compound	symmetry	case	theory	remark	result
silver(I) hexafluoroarsenate	#148	electrons	r²SCAN+SOC	-	thermoelectric power (TEP) at 300 K with doping of 1e+18 per cubic centimetre -434 μV/K; thermoelectric power (TEP) at 300 K with doping of 1e+19 per cubic centimetre -241 μV/K; thermoelectric power (TEP) at 300 K with doping of 1e+20 per cubic centimetre -84 μV/K
SnAuTm	#216	holes	hybrid DFT (HSE06)	-	thermoelectric power (TEP) at 300 K with doping of 1e+18 per cubic centimetre 218 μV/K; thermoelectric power (TEP) at 300 K with doping of 1e+19 per cubic centimetre 286 μV/K; thermoelectric power (TEP) at 300 K with doping of 1e+20 per cubic centimetre 116 μV/K; thermoelectric power (TEP) at 300 K with doping of 1e+21 per cubic centimetre 27 μV/K
AgReO4	I41/a	electrons	r²SCAN+SOC	-	thermoelectric power (TEP) at 300 K with doping of 1e+18 per cubic centimetre -580 μV/K; thermoelectric power (TEP) at 300 K with doping of 1e+19 per cubic centimetre -383 μV/K; thermoelectric power (TEP) at 300 K with doping of 1e+20 per cubic centimetre -195 μV/K; thermoelectric power (TEP) at 300 K with doping of 1e+21 per cubic centimetre -54 μV/K
ordered ZnSnAs1.5P0.5	#5	holes	r²SCAN+SOC	The undoped crystal's own electrons and holes change the coefficient by 10 μV/K or more up to 10¹⁸ per cm³ at 600 K and up to 10¹⁹ at 900 K, and the second set's often at heavier doping and lower temperature too. Those values hang on the gap, and on giving electrons and holes the same relaxation time. r2SCAN usually makes a gap too narrow. HSE06 gives these bands a gap of 0.95 eV	thermoelectric power (TEP) at 300 K with doping of 1e+18 per cubic centimetre 420 μV/K; thermoelectric power (TEP) at 300 K with doping of 1e+19 per cubic centimetre 240 μV/K; thermoelectric power (TEP) at 300 K with doping of 1e+20 per cubic centimetre 105 μV/K; thermoelectric power (TEP) at 300 K with doping of 1e+21 per cubic centimetre 40 μV/K
NdSeF	P4/nmm	electrons	hybrid DFT (HSE06)	-	thermoelectric power (TEP) at 300 K with doping of 1e+18 per cubic centimetre -381 μV/K; thermoelectric power (TEP) at 300 K with doping of 1e+19 per cubic centimetre -193 μV/K; thermoelectric power (TEP) at 300 K with doping of 1e+20 per cubic centimetre -58 μV/K
HfNbP3O12	#161	holes	HSE06+SOC	The holes are so heavy that they may hop rather than move in bands, which the calculation assumes	thermoelectric power (TEP) at 300 K with doping of 1e+18 per cubic centimetre 753 μV/K; thermoelectric power (TEP) at 300 K with doping of 1e+19 per cubic centimetre 555 μV/K; thermoelectric power (TEP) at 300 K with doping of 1e+20 per cubic centimetre 356 μV/K; thermoelectric power (TEP) at 300 K with doping of 1e+21 per cubic centimetre 156 μV/K
ecandrewsite (zinc metatitanate)	-	electrons	r²SCAN+SOC	-	thermoelectric power (TEP) at 300 K with doping of 1e+18 per cubic centimetre -809 μV/K; thermoelectric power (TEP) at 300 K with doping of 1e+19 per cubic centimetre -611 μV/K; thermoelectric power (TEP) at 300 K with doping of 1e+20 per cubic centimetre -412 μV/K; thermoelectric power (TEP) at 300 K with doping of 1e+21 per cubic centimetre -214 μV/K
SnAgSeF	#129	electrons	HSE06+SOC	-	thermoelectric power (TEP) at 300 K with doping of 1e+18 per cubic centimetre -576 μV/K; thermoelectric power (TEP) at 300 K with doping of 1e+19 per cubic centimetre -380 μV/K; thermoelectric power (TEP) at 300 K with doping of 1e+20 per cubic centimetre -197 μV/K; thermoelectric power (TEP) at 300 K with doping of 1e+21 per cubic centimetre -64 μV/K
TlNdSe2	R-3m	holes	r²SCAN+SOC	-	thermoelectric power (TEP) at 300 K with doping of 1e+18 per cubic centimetre 332 μV/K; thermoelectric power (TEP) at 300 K with doping of 1e+19 per cubic centimetre 151 μV/K; thermoelectric power (TEP) at 300 K with doping of 1e+20 per cubic centimetre 45 μV/K
gamma-anhydrous calcium sulfate	#180	electrons	r²SCAN+SOC	-	thermoelectric power (TEP) at 300 K with doping of 1e+18 per cubic centimetre -437 μV/K; thermoelectric power (TEP) at 300 K with doping of 1e+19 per cubic centimetre -244 μV/K; thermoelectric power (TEP) at 300 K with doping of 1e+20 per cubic centimetre -87 μV/K; thermoelectric power (TEP) at 300 K with doping of 1e+21 per cubic centimetre -21 μV/K
LaSiP3	#14	electrons	HSE06+SOC	-	thermoelectric power (TEP) at 300 K with doping of 1e+18 per cubic centimetre -409 μV/K; thermoelectric power (TEP) at 300 K with doping of 1e+19 per cubic centimetre -218 μV/K; thermoelectric power (TEP) at 300 K with doping of 1e+20 per cubic centimetre -81 μV/K; thermoelectric power (TEP) at 300 K with doping of 1e+21 per cubic centimetre -58 μV/K
ordered Mg0.5Zn0.5Te	#156	electrons	r²SCAN+SOC	-	thermoelectric power (TEP) at 300 K with doping of 1e+18 per cubic centimetre -254 μV/K; thermoelectric power (TEP) at 300 K with doping of 1e+19 per cubic centimetre -95 μV/K; thermoelectric power (TEP) at 300 K with doping of 1e+20 per cubic centimetre -27 μV/K
Ruddlesden-Popper Zr2Ba3S7	#139	holes	r²SCAN+SOC	The undoped crystal's own electrons and holes change the coefficient by 10 μV/K or more up to 10¹⁸ per cm³ at 600 K and up to 10¹⁹ at 900 K, and the second set's often at heavier doping and lower temperature too. Those values, of which some even have their sign reversed, hang on the gap, and on giving electrons and holes the same relaxation time. r2SCAN usually makes a gap too narrow. HSE06 gives these bands a gap of 1.24 eV	thermoelectric power (TEP) at 300 K with doping of 1e+18 per cubic centimetre 564 μV/K; thermoelectric power (TEP) at 300 K with doping of 1e+19 per cubic centimetre 368 μV/K; thermoelectric power (TEP) at 300 K with doping of 1e+20 per cubic centimetre 186 μV/K; thermoelectric power (TEP) at 300 K with doping of 1e+21 per cubic centimetre 96 μV/K
TaSe3	P21/m	holes	r²SCAN+SOC	The undoped crystal's own electrons and holes change the coefficient by 10 μV/K or more up to 10²⁰ per cm³ at 300 K, up to 10²¹ at 600 K and up to 10²¹ at 900 K, and the second set's often at heavier doping and lower temperature too. Those values hang on the overlap, and on giving electrons and holes the same relaxation time. r2SCAN can close a real gap. HSE06 gives these bands no gap	thermoelectric power (TEP) at 300 K with doping of 1e+18 per cubic centimetre 31 μV/K; thermoelectric power (TEP) at 300 K with doping of 1e+19 per cubic centimetre 32 μV/K; thermoelectric power (TEP) at 300 K with doping of 1e+20 per cubic centimetre 45 μV/K; thermoelectric power (TEP) at 300 K with doping of 1e+21 per cubic centimetre 36 μV/K
BaAs2O6	#162	electrons	r²SCAN+SOC	-	thermoelectric power (TEP) at 300 K with doping of 1e+18 per cubic centimetre -400 μV/K; thermoelectric power (TEP) at 300 K with doping of 1e+19 per cubic centimetre -210 μV/K; thermoelectric power (TEP) at 300 K with doping of 1e+20 per cubic centimetre -68 μV/K
TmRbS2	#166	electrons	r²SCAN+SOC	-	thermoelectric power (TEP) at 300 K with doping of 1e+18 per cubic centimetre -528 μV/K; thermoelectric power (TEP) at 300 K with doping of 1e+19 per cubic centimetre -331 μV/K; thermoelectric power (TEP) at 300 K with doping of 1e+20 per cubic centimetre -150 μV/K; thermoelectric power (TEP) at 300 K with doping of 1e+21 per cubic centimetre -41 μV/K
itsiite (CaBa2Si4B2O14)	-	electrons	r²SCAN+SOC	-	thermoelectric power (TEP) at 300 K with doping of 1e+18 per cubic centimetre -416 μV/K; thermoelectric power (TEP) at 300 K with doping of 1e+19 per cubic centimetre -224 μV/K; thermoelectric power (TEP) at 300 K with doping of 1e+20 per cubic centimetre -75 μV/K
RuAsP	#31	electrons	r²SCAN+SOC	The undoped crystal's own electrons and holes change the coefficient by 10 μV/K or more up to 10¹⁸ per cm³ at 600 K and up to 10¹⁹ at 900 K, and the second set's often at heavier doping and lower temperature too. Those values, of which some even have their sign reversed, hang on the gap, and on giving electrons and holes the same relaxation time. r2SCAN usually makes a gap too narrow. HSE06 gives these bands a gap of 0.98 eV	thermoelectric power (TEP) at 300 K with doping of 1e+18 per cubic centimetre -531 μV/K; thermoelectric power (TEP) at 300 K with doping of 1e+19 per cubic centimetre -335 μV/K; thermoelectric power (TEP) at 300 K with doping of 1e+20 per cubic centimetre -156 μV/K; thermoelectric power (TEP) at 300 K with doping of 1e+21 per cubic centimetre -43 μV/K
SrMg5Sb4	P-3m1	holes	HSE06+SOC	-	thermoelectric power (TEP) at 300 K with doping of 1e+18 per cubic centimetre 360 μV/K; thermoelectric power (TEP) at 300 K with doping of 1e+19 per cubic centimetre 179 μV/K; thermoelectric power (TEP) at 300 K with doping of 1e+20 per cubic centimetre 71 μV/K; thermoelectric power (TEP) at 300 K with doping of 1e+21 per cubic centimetre 18 μV/K
Ta3LaSr2O11	#71	holes	HSE06+SOC	-	thermoelectric power (TEP) at 300 K with doping of 1e+18 per cubic centimetre 629 μV/K; thermoelectric power (TEP) at 300 K with doping of 1e+19 per cubic centimetre 431 μV/K; thermoelectric power (TEP) at 300 K with doping of 1e+20 per cubic centimetre 238 μV/K; thermoelectric power (TEP) at 300 K with doping of 1e+21 per cubic centimetre 77 μV/K
Zn4P6S18	#12	holes	r²SCAN+SOC	-	thermoelectric power (TEP) at 300 K with doping of 1e+18 per cubic centimetre 603 μV/K; thermoelectric power (TEP) at 300 K with doping of 1e+19 per cubic centimetre 405 μV/K; thermoelectric power (TEP) at 300 K with doping of 1e+20 per cubic centimetre 211 μV/K; thermoelectric power (TEP) at 300 K with doping of 1e+21 per cubic centimetre 49 μV/K
PbBAsO5	P31	holes	HSE06+SOC	-	thermoelectric power (TEP) at 300 K with doping of 1e+18 per cubic centimetre 690 μV/K; thermoelectric power (TEP) at 300 K with doping of 1e+19 per cubic centimetre 492 μV/K; thermoelectric power (TEP) at 300 K with doping of 1e+20 per cubic centimetre 293 μV/K; thermoelectric power (TEP) at 300 K with doping of 1e+21 per cubic centimetre 96 μV/K
ScTl3F6	#225	holes	r²SCAN+SOC	-	thermoelectric power (TEP) at 300 K with doping of 1e+18 per cubic centimetre 658 μV/K; thermoelectric power (TEP) at 300 K with doping of 1e+19 per cubic centimetre 460 μV/K; thermoelectric power (TEP) at 300 K with doping of 1e+20 per cubic centimetre 267 μV/K; thermoelectric power (TEP) at 300 K with doping of 1e+21 per cubic centimetre 105 μV/K
Mg4Bi2O9	#165	electrons	r²SCAN+SOC	-	thermoelectric power (TEP) at 300 K with doping of 1e+18 per cubic centimetre -353 μV/K; thermoelectric power (TEP) at 300 K with doping of 1e+19 per cubic centimetre -169 μV/K
MgGeP2	I-42d	holes	HSE06+SOC	-	thermoelectric power (TEP) at 300 K with doping of 1e+18 per cubic centimetre 409 μV/K; thermoelectric power (TEP) at 300 K with doping of 1e+19 per cubic centimetre 232 μV/K; thermoelectric power (TEP) at 300 K with doping of 1e+20 per cubic centimetre 129 μV/K; thermoelectric power (TEP) at 300 K with doping of 1e+21 per cubic centimetre 58 μV/K
aluminium trifluoride	#127	holes	r²SCAN+SOC	-	thermoelectric power (TEP) at 300 K with doping of 1e+18 per cubic centimetre 757 μV/K; thermoelectric power (TEP) at 300 K with doping of 1e+19 per cubic centimetre 559 μV/K; thermoelectric power (TEP) at 300 K with doping of 1e+20 per cubic centimetre 361 μV/K; thermoelectric power (TEP) at 300 K with doping of 1e+21 per cubic centimetre 167 μV/K
K2SrCr2O8	R-3m	electrons	r²SCAN+SOC	-	thermoelectric power (TEP) at 300 K with doping of 1e+18 per cubic centimetre -739 μV/K; thermoelectric power (TEP) at 300 K with doping of 1e+19 per cubic centimetre -541 μV/K; thermoelectric power (TEP) at 300 K with doping of 1e+20 per cubic centimetre -344 μV/K; thermoelectric power (TEP) at 300 K with doping of 1e+21 per cubic centimetre -155 μV/K
IrTbSi3	#107	electrons	r²SCAN+SOC	The undoped crystal's own electrons and holes change the coefficient by 10 μV/K or more up to 10²¹ per cm³ at 300 K, up to 10²¹ at 600 K and up to 10²¹ at 900 K, and the second set's often at heavier doping and lower temperature too. Those values, of which some even have their sign reversed, hang on the overlap, and on giving electrons and holes the same relaxation time. In the DFT code and without spin-orbit coupling, HSE06 gives these bands no gap	thermoelectric power (TEP) at 300 K with doping of 1e+18 per cubic centimetre 2 μV/K; thermoelectric power (TEP) at 300 K with doping of 1e+19 per cubic centimetre 2 μV/K; thermoelectric power (TEP) at 300 K with doping of 1e+20 per cubic centimetre 2 μV/K; thermoelectric power (TEP) at 300 K with doping of 1e+21 per cubic centimetre 0 μV/K
trigonal potassium lithium sulphate	-	holes	HSE06+SOC	-	thermoelectric power (TEP) at 300 K with doping of 1e+18 per cubic centimetre 757 μV/K; thermoelectric power (TEP) at 300 K with doping of 1e+19 per cubic centimetre 558 μV/K; thermoelectric power (TEP) at 300 K with doping of 1e+20 per cubic centimetre 362 μV/K; thermoelectric power (TEP) at 300 K with doping of 1e+21 per cubic centimetre 177 μV/K
TaInZn2N4	#31	electrons	r²SCAN+SOC	-	thermoelectric power (TEP) at 300 K with doping of 1e+18 per cubic centimetre -418 μV/K; thermoelectric power (TEP) at 300 K with doping of 1e+19 per cubic centimetre -226 μV/K; thermoelectric power (TEP) at 300 K with doping of 1e+20 per cubic centimetre -75 μV/K
CrCu2S4	#121	holes	r²SCAN+SOC	The undoped crystal's own electrons and holes change the coefficient by 10 μV/K or more up to 10¹⁹ per cm³ at 600 K and up to 10²⁰ at 900 K, and the second set's often at heavier doping and lower temperature too. Those values hang on the gap, and on giving electrons and holes the same relaxation time. r2SCAN usually makes a gap too narrow. HSE06 gives these bands a gap of 1.15 eV	thermoelectric power (TEP) at 300 K with doping of 1e+18 per cubic centimetre 591 μV/K; thermoelectric power (TEP) at 300 K with doping of 1e+19 per cubic centimetre 395 μV/K; thermoelectric power (TEP) at 300 K with doping of 1e+20 per cubic centimetre 198 μV/K; thermoelectric power (TEP) at 300 K with doping of 1e+21 per cubic centimetre 55 μV/K
wurtzite cadmium(II) selenide	#186	electrons	r²SCAN+SOC	-	thermoelectric power (TEP) at 300 K with doping of 1e+18 per cubic centimetre -208 μV/K; thermoelectric power (TEP) at 300 K with doping of 1e+19 per cubic centimetre -69 μV/K